Calculated properties

With PBEsol+DMFT, we obtain for Ru₂CaGeP (I4mm) an electronic specific-heat coefficient γ of 6.945 mJ/(mol K²).